1. Al₃AgSr₂ (space group Cm, #8): r2SCAN median phonon energy weighted by contribution to the resistivity at 77 K 12 meV
2. MgNbO3F (space group C2/m): r2SCAN + spin-orbit coupling r²SCAN bandgap including SOC 4.88 eV
3. GaZnAgSe₃ (space group Cm, #8): r2SCAN+rVV10 dν/dP of the highest-wavenumber mode 5.6 cm-1/GPa, mode Grüneisen parameter of the highest-frequency phonon 1.28, minimum mode Grüneisen parameter for frequencies at or above 50 cm-1 -1.1, bulk modulus B 63 GPa
4. UFr₃F₇ (space group Cm, #8): r2SCAN+U formation energy relative to the convex hull 8 meV atom⁻¹, calculated density 6.24 g/cm^3
5. CdBr₃ (space group C2, #5): HSE06 lowest zone-centre optic mode frequency (negative when imaginary) 18.32 cm^-1
6. beta-V₂O₅, substitutional C impurity at the O site: r2SCAN+rVV10, against HSE06's band edges defect luminescence band maximum 0.83 eV, classical capture barrier 0.14 eV
7. Zn₂SrBaSi₂ (space group P-3m1, #164): r2SCAN Ba 5d partial density of states at the Fermi level per eV per Ba atom 0.49, Sr 4d partial density of states at the Fermi level per eV per Sr atom 0.19, Zn 3d partial density of states at the Fermi level per eV per Zn atom 0.007, Si 3p partial density of states at the Fermi level per eV per Si atom 0.19
8. Ru2AlSi (space group Fm-3m): r2SCAN atomic volume 12.6 Å³ per atom
9. Zr₃SeS₅ (space group R3, #146), +1% equibiaxial strain in (0001), other strain components zero: PET-OMAD-S+D3(BJ) (machine-learned potential) (remark: without LO-TO splitting) highest optical phonon frequency at Γ 329 cm^-1
10. V2NiH6 (space group I4/mmm): r2SCAN atomic volume 6.3 Å³ per atom
11. Ho(10-11) grown on BAs(110): r2SCAN+rVV10 shortest interatomic distance across the interface 2.47 Å, interfacial dipole -1.71 eV
12. GaBiCl₆ (space group R-3, #148): PBEsol E_form -1.04 eV atom⁻¹
13. LaZn3As3 (space group Pnma): r2SCAN shear elastic modulus 39.9 GPa, modulus of elasticity 101 GPa, Poisson's ratio σ 0.26, calculated density 6.22 g/cm^3, inverse volume compressibility 69.5 GPa, A^U 0.29
14. IrBr₂Cl₂ (space group P2/m, #10): HSE06 calculated E_gap 0.39 eV
15. IrCo₂ (space group Immm, #71): r2SCAN R(450 nm) 61 %, R(550 nm) 64 %, R(633 nm) 65 %, R(650 nm) 65 %
16. ZrTe₃(001) grown on Ti₂C(100): r2SCAN+rVV10 ideal work of separation 1.98 J/m², shortest interatomic distance across the interface 2.67 Å, Φ(ZrTe₃) − Φ(Ti₂C) 0.994 eV
17. LaMo₃B₄O₁₂ (space group R32, #155): r2SCAN+U square root of the c-axis mean-square displacement (MSD) of O at 298 K 0.117 Å, u_rms of O perpendicular to c at 298 K 0.094 Å
18. AgScSe₂O₈ (space group R-3, #148): r2SCAN principal EFG component Vzz at the Ag site 2.44 ×10²¹ V/m², Ag quadrupolar asymmetry parameter ηQ 0.00, principal EFG component Vzz at the Sc site -1.12 ×10²¹ V/m², Sc quadrupolar asymmetry parameter ηQ 0.00, abs(CQ) for Sc 5.94 MHz, highest pure quadrupole resonance frequency of scandium 1.27 MHz
19. ZrCd₂F₈ (space group I-42m, #121): r2SCAN formation energy relative to the convex hull 15 meV atom⁻¹, E_coh 4.55 eV atom⁻¹, calculated density 5.26 g/cm^3
20. CaGe₃S₄ (space group Cmcm, #63), electron transport: HSE06 + spin-orbit coupling peak τ-scaled power factor σS²/τ at 300 K 20 ×10¹⁰ W/(m K² s), peak τ-scaled power factor σS²/τ at 600 K 57 ×10¹⁰ W/(m K² s), peak τ-scaled power factor σS²/τ at 900 K 94 ×10¹⁰ W/(m K² s)
21. CuMg₄O₁₀As₂ (space group P-1, #2): Boltzmann equation in r2SCAN+U coherence fraction κC/κL at 300 K (r2SCAN+U, BTE) 6.87 %, mean relative phonon linewidth at 300 K (r2SCAN+U) 1.9 %
22. ZnPd₂MgSc₄ (space group R-3m, #166): r2SCAN R(450 nm) 39 %, R(550 nm) 33 %, R(633 nm) 41 %, R(650 nm) 45 %
23. Co4SnS8 (space group F-43m): r2SCAN bulk modulus B0 82 GPa
24. SnFeZnO₄ (space group P4₁22, #91): r2SCAN+U principal EFG component Vzz at the Zn site 2.12 ×10²¹ V/m², Zn quadrupolar asymmetry parameter ηQ 0.82, abs(CQ) for Zn 6.24 MHz, highest pure quadrupole resonance frequency of zinc 1.70 MHz, principal EFG component Vzz at the Fe site 18.6 ×10²¹ V/m², Fe quadrupolar asymmetry parameter ηQ 0.41